Calculated properties

FeNiO3 (R-3) by HSE06 -> unit cell volume (hexagonal axes, 30 atoms) 290.1 Å³